Task: estimate the r²SCAN result for Al4ZnIr5 (No. 123).
Answer: bulk modulus B 248 GPa

Q: What does PET-MAD-S 1.6+D3(BJ) (machine-learned potential) give for thiophosphoryl fluoride (PSF3) (No. 31)?
A: The bulk modulus B is 8 GPa.